{"formula": "fresnoite (Ba₂TiSi₂O₈)", "xc": "r2SCAN", "mass density [g/cm3]": 4.41, "formation energy ΔEcp relative to the most competing phases [meV/atom]": -19, "cohesion energy [eV atom⁻¹]": 6.43, "measured": "density 4.446 g/cm³ (fresnoite, tetragonal, single crystal)"}
{"formula": "monoclinic SnReTe₄", "sg": "#12", "xc": "r2SCAN+rVV10", "mass density [g/cm3]": 7.868, "average nearest-neighbor distance [Å]": 2.745, "a [Å]": 13.65, "cell length b [Å]": 3.981, "unit-cell edge length c [Å]": 7.355, "angle β between the conventional lattice vectors a and c [°]": 120.5}
{"formula": "NaSr6Nb16O32", "sg": "Pmm2", "xc": "r2SCAN", "mass density [g/cm3]": 5.66, "formation energy ΔEcp relative to the most competing phases [meV/atom]": 51, "cohesion energy [eV atom⁻¹]": 6.54, "density of states at the Fermi level [per eV per atom]": 0.11}
{"formula": "amorphous Si36Al27La20Y17 oxide", "xc": "a learned potential", "ρ [g/cm3]": 3.903, "number density n [atoms/nm³]": 72.273, "mean coordination number (CN) of cations": 5.142}
{"formula": "amorphous In42Sn40W18 oxide", "xc": "r2SCAN+rVV10", "remark": "a learned potential made the glass", "ρ [g/cm3]": 6.71}
{"formula": "orthorhombic TlPO₄", "sg": "#63", "xc": "r2SCAN+rVV10", "mass density [g/cm3]": 6.44, "formation energy ΔEcp relative to the most competing phases [meV/atom]": -32, "cohesion energy [eV atom⁻¹]": 4.67}
{"formula": "triclinic Be₆TiGe₂O₁₂", "sg": "#2", "xc": "r2SCAN", "mass density [g/cm3]": 3.62, "formation energy ΔEcp relative to the most competing phases [meV/atom]": 29, "cohesion energy [eV atom⁻¹]": 5.95}
{"formula": "monoclinic Hg₃Zn₃SeS₃Te₂", "sg": "#8", "xc": "r2SCAN", "mass density [g/cm3]": 6.495, "average nearest-neighbor distance [Å]": 2.470, "a [Å]": 15.46, "cell length b [Å]": 4.204, "unit-cell edge length c [Å]": 10.04, "angle β between the conventional lattice vectors a and c [°]": 105.7}
{"formula": "hexagonal DyNbB₄", "sg": "#191", "xc": "PBEsol", "mass density [g/cm3]": 8.12, "density of states at the Fermi level [per eV per atom]": 0.15}
{"formula": "LuCuSb2", "sg": "P4/nmm", "xc": "r2SCAN", "mass density [g/cm3]": 9.10}
{"formula": "orthorhombic BiFe₂TaO₈", "sg": "#44", "xc": "r2SCAN+U", "mass density [g/cm3]": 7.48}
{"formula": "tetragonal Hf₄CN", "sg": "#109", "xc": "r2SCAN+rVV10", "mass density [g/cm3]": 13.05, "formation energy ΔEcp relative to the most competing phases [meV/atom]": 38, "cohesion energy [eV atom⁻¹]": 7.62, "density of states at the Fermi level [per eV per atom]": 0.42}
{"formula": "orthorhombic BaZnPtTe₃", "sg": "#26", "xc": "r2SCAN", "mass density [g/cm3]": 7.16, "formation energy ΔEcp relative to the most competing phases [meV/atom]": 85, "cohesion energy [eV atom⁻¹]": 3.63}
{"formula": "alpha-quartz SiO₂", "sg": "#154", "xc": "PBEsol", "mass density [g/cm3]": 2.60, "formation energy ΔEcp relative to the most competing phases [meV/atom]": -318, "measured": "density 2.65 g/cm³ (β-quartz (low-temperature form, trigonal), 293 K)"}
{"formula": "triclinic NiPtGeO₅", "sg": "#2", "xc": "r2SCAN+U", "mass density [g/cm3]": 8.41, "formation energy ΔEcp relative to the most competing phases [meV/atom]": 81}
{"formula": "cubic ScTi₇N₈", "sg": "#225", "xc": "r2SCAN", "mass density [g/cm3]": 5.28, "formation energy ΔEcp relative to the most competing phases [meV/atom]": 9, "cohesion energy [eV atom⁻¹]": 6.66, "density of states at the Fermi level [per eV per atom]": 0.41}
{"formula": "Ni2In-type CaF₂", "xc": "r2SCAN", "mass density [g/cm3]": 3.60, "formation energy ΔEcp relative to the most competing phases [meV/atom]": 191, "cohesion energy [eV atom⁻¹]": 5.33, "measured": "CaF2 (Fm-3m): cohesive energy 1548 kJ/mol; CaF2 (phase not stated): density 3.2017 g/cm³ (single crystal, 160 K)"}
{"formula": "tetragonal Hg₂GeS₂", "sg": "#115", "xc": "r2SCAN+rVV10", "mass density [g/cm3]": 7.21, "cohesion energy [eV atom⁻¹]": 2.52}
{"formula": "orthorhombic SrTcO₃", "sg": "#36", "xc": "r2SCAN", "mass density [g/cm3]": 6.01, "formation energy ΔEcp relative to the most competing phases [meV/atom]": 51, "cohesion energy [eV atom⁻¹]": 5.69}
{"formula": "ZrCo2Si2", "sg": "I4/mmm", "xc": "r2SCAN", "mass density [g/cm3]": 6.64, "formation energy ΔEcp relative to the most competing phases [meV/atom]": -51, "cohesion energy [eV atom⁻¹]": 5.63, "density of states at the Fermi level [per eV per atom]": 0.41}
{"formula": "non-crystalline 88.7Ta₂O₅-11.3SiO₂ (mol%)", "xc": "r2SCAN+rVV10", "remark": "a learned potential made the glass", "ρ [g/cm3]": 7.100, "E [GPa]": 87.643, "cation coordination number (mean)": 5.476, "average distance between bonded atoms [Å]": 1.936, "energy of formation from the elements [eV atom⁻¹]": -3.014}
{"formula": "cubic YMgCu₄", "sg": "#216", "xc": "revTPSS", "mass density [g/cm3]": 6.73, "density of states at the Fermi level [per eV per atom]": 0.43}
{"formula": "a-Fe₇₄B₁₅Hf₁₁", "xc": "r2SCAN", "remark": "a learned potential made the glass", "ρ [g/cm3]": 8.725, "average coordination number Z": 12.235, "average distance between bonded atoms [Å]": 2.567, "energy of formation from the elements [eV atom⁻¹]": 0.006}
{"formula": "cubic VCoSi", "sg": "#216", "case": "biaxial ε∥ = +2.4%, (001) plane", "xc": "r2SCAN", "mass density [g/cm3]": 5.706, "average nearest-neighbor distance [Å]": 2.355, "distance from cobalt to the closest atom in its first coordination shell [Å]": 2.355, "d_max from Co to its first coordination shell [Å]": 2.355, "strain perpendicular to the (001) plane [%]": -1.718}
{"formula": "Li2BeSiO4", "sg": "Pc", "xc": "r2SCAN+rVV10", "mass density [g/cm3]": 2.73, "formation energy ΔEcp relative to the most competing phases [meV/atom]": -38, "cohesion energy [eV atom⁻¹]": 5.77, "measured": "density 2.69 g/cm³ (liberite)"}
{"formula": "Ti4Si3GeSe4", "sg": "I-42m", "xc": "PBEsol", "mass density [g/cm3]": 5.770, "average nearest-neighbor distance [Å]": 2.578, "a [Å]": 4.935, "unit-cell edge length c [Å]": 15.70, "⟨d⟩ from the Se site to its 4 NNs [Å]": 2.641}
{"formula": "non-crystalline Si₀.₅₃Mg₀.₃₉La₀.₀₈O₁.₂₄₁N₀.₂₁₉", "xc": "r2SCAN+rVV10", "remark": "a learned potential made the glass", "ρ [g/cm3]": 3.21}
{"formula": "c-Zr₃N₄", "sg": "#220", "xc": "r2SCAN", "mass density [g/cm3]": 7.04, "cohesion energy [eV atom⁻¹]": 6.91, "measured": "density 7.15 g/cm³ (cubic (c-Zr3N4))"}
{"formula": "Ca3N2", "sg": "P-3m1", "xc": "r2SCAN", "mass density [g/cm3]": 2.87, "formation energy ΔEcp relative to the most competing phases [meV/atom]": 87, "cohesion energy [eV atom⁻¹]": 4.03, "measured": "Ca3N2 (β, pseudohexagonal): density 2.67 g/cm³ (theoretical density)"}
{"formula": "wolframite-type FeWO₄", "xc": "r2SCAN", "mass density [g/cm3]": 7.65, "cohesion energy [eV atom⁻¹]": 6.05, "measured": "density 7.5 g/cm³"}
{"formula": "orthorhombic LiAlSi₂C₃", "sg": "#36", "xc": "r2SCAN", "mass density [g/cm3]": 3.00, "formation energy ΔEcp relative to the most competing phases [meV/atom]": 123, "cohesion energy [eV atom⁻¹]": 5.48}
{"formula": "RhSi", "sg": "P63/mmc", "xc": "r2SCAN", "mass density [g/cm3]": 7.45, "formation energy ΔEcp relative to the most competing phases [meV/atom]": 192, "cohesion energy [eV atom⁻¹]": 5.71, "density of states at the Fermi level [per eV per atom]": 0.34, "measured": "RhSi (cubic, P213): density 8.513 g/cm³"}